Simulation summary

r²SCAN run on orthorhombic Ca2MgO3 [Immm, No. 71] finished: d_max from O to its first coordination shell = 2.414 Å
r²SCAN run on monoclinic BT2 [C2/m, No. 12], at 12 GPa finished: d_max from O to its first coordination shell = 2.115 Å, volume change = -7.222 %
HSE06 run on monoclinic CaZrHf2O7 [C2, No. 5], (001) in-plane biaxial strain of +2% (remark: doubtful: two programs disagree under PBEsol) finished: d_max from O to its first coordination shell = 2.369 Å
r²SCAN+rVV10 run on monoclinic MoO2I2 [C2/c, No. 15], at 6 GPa finished: d_max from O to its first coordination shell = 1.857 Å, volume change = -10.75 %
r²SCAN run on Sr2OI2 [Ibam] finished: d_max from O to its first coordination shell = 2.379 Å
r²SCAN run on triclinic Bi4O7 [P-1, No. 2], (001) in-plane biaxial strain of -2% finished: d_max from O to its first coordination shell = 2.629 Å